First-principles data

Task: estimate the r2SCAN+rVV10 result for orthorhombic NiSr3As2 (Pnma, no. 62).
Answer: Bader volume averaged over Sr sites 20.9 Å³, Bader volume averaged over Ni sites 20.3 Å³ and Bader volume averaged over As sites 37.6 Å³

Q: What does r²SCAN give for hexagonal MoV3S6 (P6322, no. 182)?
A: The volume per atom is 16 Å^3/atom.

Task: estimate the r²SCAN result for tetragonal ordered W0.75Mo0.25 (P4/mmm, no. 123).
Answer: ħω_p 7.45 eV, root mean square (RMS) electron velocity on the Fermi surface 8.96 ×10⁵ m/s, interconnect figure of merit ρλ 8.30 ×10⁻¹⁶ Ω m², lowest free-carrier plasma energy 7.43 eV, ħω_p (max) 7.48 eV and resistivity–mean free path product along the best axis 8.27 ×10⁻¹⁶ Ω m²

Task: estimate the r²SCAN result for the (111) face of D03 Co3Fe (terminated by half a plane of Fe, with Co beneath).
Answer: outward displacement of the outermost Fe atoms relative to the slab centre -0.17 Å

Task: estimate the r²SCAN result for orthorhombic In4IrY (Pmma, no. 51).
Answer: Fermi-level DOS projected onto Y 4d orbitals (per eV per Y atom) 0.59, Fermi-level DOS projected onto Ir 5d orbitals (per eV per Ir atom) 0.32, Fermi-level DOS projected onto In 5s orbitals (per eV per In atom) 0.068 and Fermi-level DOS projected onto In 5p orbitals (per eV per In atom) 0.13

Q: What does r²SCAN give for the (001) face of tetragonal Ni2BaGe2 (I4/mmm, no. 139) (terminated by half a plane of Ba, with Ge beneath)?
A: The outward displacement of the outermost Ba atoms relative to the slab centre is -0.28 Å.

Task: estimate the HSE06 result for Ge on Mg's site in Ba2MgGe2O7 (P-421m) (remark: further charges may be stable).
Answer: transition level (2+/0) above Ev 3.80 eV and transition level (2+/0) below Ec 1.71 eV

Task: estimate the r²SCAN result for orthorhombic InAuPt2Mg2La3 (Amm2, no. 38).
Answer: abs. cross section per particle volume (small sphere in water, 400–700 nm) 21 μm²/μm³ and abs. cross section per particle volume (small sphere in water, 700–1350 nm) 5.7 μm²/μm³